First-principles data

* Ta2V2Mo3 in C2/m, No. 12: r2SCAN real part of the dielectric function at 633 nm -2.2, imaginary dielectric function ε2(633 nm) 26
* SrMg4Au in Pmma: r2SCAN real part of the dielectric function at 633 nm -15, imaginary dielectric function ε2(633 nm) 15